LiNbCoAl in F-43m, cubic by PET-OMat-S (machine-learned potential) → cell volume V (Z = 4) 212.6 Å³, volume per atom 13.29 Å³
rutile magnesium difluoride by hybrid DFT (HSE06) → cell volume V (Z = 2) 65.80 Å³, volume per atom 10.97 Å³
In3AlAsSb3 in Pm by DFT (LDA) → cell volume V (8 atoms) 246.2 Å³
W2TeS3 in Imm2 by r²SCAN+rVV10 → cell volume V 494.2 Å³, number of atoms in the cell 24
RbKOsO2F4 in Cm by DFT-PBEsol (remark: doubtful: two programs disagree under PBEsol) → cell volume V 273.8 Å³, number of atoms in the cell 18
V3MoFe2 in P4/mmm by DFT (r2SCAN) → cell volume V (6 atoms) 79.68 Å³
monoclinic germanium oxide in P2_1/c, monoclinic by DFT (r2SCAN) → cell volume V 165.2 Å³, number of formula units Z 6, volume per atom 9.180 Å³
ordered Na0.5Li0.5CaCl3 in R3, rhombohedral by DFT (r2SCAN) → cell volume V (hexagonal axes, 30 atoms) 741.1 Å³, volume per atom 24.70 Å³
fluorite titania in Fm-3m, cubic by PBE0 → cell volume V 108.9 Å³, number of formula units Z 4, volume per atom 9.072 Å³
La2Co2Zn2C in C2/m, monoclinic by DFT (r2SCAN) → cell volume V 260.0 Å³, number of atoms in the cell 14
ZrW4Mo5 in P4/mmm, tetragonal by EAM (force field) → cell volume V (10 atoms) 165.0 Å³
Pt3Pd2Ga in C2/m by DFT-PBEsol → cell volume V (Z = 4) 352.8 Å³
Zr3Ni4Si4 in Immm, orthorhombic by DFT-PBEsol → cell volume V 307.2 Å³, number of atoms in the cell 22
Cs2GeCl5I in I4mm by DFT-PBEsol → cell volume V 566.8 Å³, number of atoms in the cell 18
NiAlBO4 in Pnma, orthorhombic by r²SCAN+U → cell volume V (28 atoms) 240.5 Å³
Sr4AsSbBr2 in P2/m, monoclinic by PET-MAD-S 1.6 (machine-learned potential) → cell volume V (Z = 1) 279.4 Å³, volume per atom 34.93 Å³